Computed values

Crystal  Symmetry  Method  Result
Hf4PN3  P63/mmc, no. 194  r2SCAN meta-GGA  average Bader volume of Hf 11.7 Å³; average Bader volume of P 19.9 Å³; average Bader volume of N 12.4 Å³
CaLaPd2Cu2  P-3m1  r2SCAN meta-GGA  average Bader volume of Ca 14.0 Å³; average Bader volume of La 21.8 Å³; average Bader volume of Pd 25.8 Å³; average Bader volume of Cu 18.9 Å³